{"formula": "Ir3S8", "sg": "R-3", "xc": "r2SCAN", "ΔHf [eV per atom]": -0.44}